tetragonal MgGa₂SiAs₄ [I4̄2m], p-type conduction by r2SCAN with spin–orbit coupling → Seebeck coefficient at 600 K and a carrier concentration of 1e+18 cm⁻³ 589 μV K⁻¹, Seebeck coefficient at 600 K and a carrier concentration of 1e+19 cm⁻³ 394 μV K⁻¹, Seebeck coefficient at 600 K and a carrier concentration of 1e+20 cm⁻³ 217 μV K⁻¹, Seebeck coefficient at 600 K and a carrier concentration of 1e+21 cm⁻³ 94 μV K⁻¹
tetragonal ZrPdPtAu [I4̄m2] by r2SCAN → electric field gradient V_zz at Zr -2.44 ×10²¹ V/m², EFG asymmetry parameter η at the Zr site 0.00, Zr NQCC (absolute value) 10.4 MHz, highest zero-field quadrupole resonance frequency of the Zr nuclei 3.11 MHz, electric field gradient V_zz at Pd 2.01 ×10²¹ V/m², EFG asymmetry parameter η at the Pd site 0.00
tetragonal Ba₂HfSe₂S₂ [I4/mmm], sulfur vacancy defect, under the most favorable growth conditions for the defect by r2SCAN+rVV10 with HSE06 band edges (remark: further charges may be stable) → formation energy with the Fermi level at midgap -0.24 eV
tetragonal Cd₄TeSeS₂ [I4̄2m] by r2SCAN+rVV10 → formation energy per atom -0.68 eV atom⁻¹
tetragonal FeRh₃Al₂ [P4/mmm], -1.5% [100] uniaxial strain by SevenNet-l3i5 (machine-learned potential) → strain energy 0.722 meV/atom, uniaxial stress σ (positive in tension) -1.208 GPa
CoRhSi [Cmcm] by r2SCAN → cobalt 3d occupation number per atom 7.8, occupied Co 3d band center relative to the Fermi level -2.58 eV, rhodium 4d occupation number per atom 8.4, occupied Rh 4d band center relative to the Fermi level -3.35 eV, silicon 3p occupation number per atom 2.9, occupied Si 3p band center relative to the Fermi level -4.99 eV
cubic ordered NiSn₁.₂₅Ge₀.₇₅ [P4̄3m] by PBEsol (remark: without LO-TO splitting) → top zone-centre optical mode 219 cm^-1
LaSeI [Pnma] by PBEsol (remark: doubtful: the result may have an error that comes from the set-up or the analysis) → cell volume per atom 39.9 Å3/atom